{"formula": "BeCdPb2P4", "sg": "No. 82", "xc": "PBEsol", "unit cell volume [Å³]": 373.3, "number of atoms in the cell": 16, "volume per atom [Å³]": 23.33}